Computed values

* Al2GeS (space group I-42d, No. 122): r²SCAN cell volume (Z = 4) 350.2 Å³
* CaZn2As2 (space group P-3m1, No. 164): HSE cell volume 105.7 Å³, number of atoms in the cell 5